DFT results

Hf3SnO8 in P2 / DFT-r2SCAN / STH level depth: 1.98 eV / self-trapping energy EST of a hole: 0.744 eV
Y2Ti2O5S2 in I4/mmm / DFT-r2SCAN / STH level depth: 0.56 eV / self-trapping energy EST of a hole: 0.02 eV